{"compound": "NpCuNO", "space_group": "P4/nmm", "method": "HSE06", "remark": "another spin order may be lower", "total magnetic moment [μB per formula unit]": 3.0}